orthorhombic PuRhHg (space group Cmcm) was studied in r²SCAN, where its field gradient Vzz (Rh) equals -14.7 ×10²¹ V/m² and its field gradient's asymmetry (Rh) equals 0.47.